Calculated properties

| Formula | Space group | Method | Result |
|---|---|---|---|
| rhombohedral PbSnTe2 | R-3m | r²SCAN | unit cell volume (hexagonal axes) 403.6 Å³; number of formula units Z 3 |
| orthorhombic Ba2CuPd3Zn4 | C222 | PET-OMat-S (machine-learned potential) | unit cell volume 432.1 Å³; number of atoms in the cell 20 |
| B1 BaO | - | LDA | unit cell volume 162.5 Å³; number of atoms in the cell 8 |
| trigonal NiTiB6N6F6 | P312 | r²SCAN | unit cell volume 424.4 Å³; number of formula units Z 2 |
| orthorhombic ZrVW | Imma | GGA-PBEsol | unit cell volume 204.6 Å³; number of atoms in the cell 12 |
| hexagonal ordered W0.5Mo0.5BiI | P-6m2 | rev-vdW-DF2 | unit cell volume 152.6 Å³; number of atoms in the cell 6 |
| trigonal InGaPAs | P3m1 | PET-OMAD-S (machine-learned potential) | unit cell volume 96.21 Å³; number of formula units Z 1 |
| cubic MgZrRuIn | F-43m | SevenNet-l3i5 (machine-learned potential) | unit cell volume (16 atoms) 305.0 Å³ |
| monoclinic Y2Fe14Ga3C2 | C2/m | r²SCAN | unit cell volume 552.7 Å³; number of atoms in the cell 42; volume per atom 13.16 Å³ |
| WMoS2Se2 | P3m1 | PBE+D3(BJ) | unit cell volume (6 atoms) 111.3 Å³ |
| tetragonal La2Ni4PdSi3 | P-4m2 | r²SCAN | unit cell volume (Z = 1) 164.1 Å³ |
| pyrochlore-type La2Zr2O7 | - | GGA-PBE | unit cell volume (Z = 8) 1279 Å³; volume per atom 14.54 Å³ |
| Nb2InC MAX phase | P63/mmc | PET-OMat-S (machine-learned potential) | unit cell volume (Z = 2) 128.9 Å³ |
| LiScSi2O6 pyroxene | C2/c | r²SCAN | unit cell volume 441.6 Å³; number of atoms in the cell 40; volume per atom 11.04 Å³ |
| trigonal Ge7C | P3m1 | GGA-PBEsol | unit cell volume 160.9 Å³; number of formula units Z 1 |
| tetragonal Sr2ZrPbO6 | P4/mmm | GGA-PBE | unit cell volume (10 atoms) 150.8 Å³; volume per atom 15.08 Å³ |
| tetragonal Rb5TeCl3 | P4/mmm | r2SCAN+rVV10 | unit cell volume 651.2 Å³; number of formula units Z 2; volume per atom 36.18 Å³ |
| orthorhombic ordered Ba0.5Sr0.5Hf0.5Zr0.5O3 | Pmmm | SevenNet-0 (machine-learned potential) | unit cell volume (10 atoms) 148.0 Å³; volume per atom 14.80 Å³ |
| cubic PdRh3 | Pm-3m | GGA-PBEsol | unit cell volume (Z = 1) 55.02 Å³; volume per atom 13.76 Å³ |
| HfZrCo2H6 | Amm2 | r²SCAN | unit cell volume 156.8 Å³; number of formula units Z 2; volume per atom 7.840 Å³ |
| orthorhombic LaVC2 | Pnma | r²SCAN | unit cell volume 224.2 Å³; number of formula units Z 4 |
| monoclinic Hf2VC3 | P2/m | GGA-PBEsol | unit cell volume 134.4 Å³; number of formula units Z 2 |
| zinc-blende BAs | - | r2SCANh | unit cell volume (8 atoms) 108.8 Å³ |
| Y4CoCu3 | Pmm2 | r²SCAN | unit cell volume (8 atoms) 169.7 Å³; volume per atom 21.21 Å³ |
| orthorhombic Zn4Se2TeS | Fmm2 | GGA-PBEsol | unit cell volume 730.2 Å³; number of formula units Z 4 |
| CsBeCl3 | C2/m | PET-OMat-S (machine-learned potential) | unit cell volume (Z = 4) 618.0 Å³; volume per atom 30.90 Å³ |
| tetragonal Sr2SiPtO6 | I4/m | WC | unit cell volume (20 atoms) 223.1 Å³ |
| Si3As4 | I-43d | PBE+D3(BJ) | unit cell volume 571.3 Å³; number of atoms in the cell 28; volume per atom 20.40 Å³ |
| AgReO4 | I41/a | r²SCAN | unit cell volume (24 atoms) 334.3 Å³ |
| α-Ta | - | PET-MAD-S 1.6 (machine-learned potential) | unit cell volume 36.25 Å³; number of atoms in the cell 2; volume per atom 18.13 Å³ |
| orthorhombic Fe2CoPtB2 | Fmm2 | PET-OMat-S (machine-learned potential) | unit cell volume (Z = 4) 236.5 Å³ |
| cubic Sr4Re6O19 | Pn-3 | r²SCAN | unit cell volume 787.1 Å³; number of formula units Z 2; volume per atom 13.57 Å³ |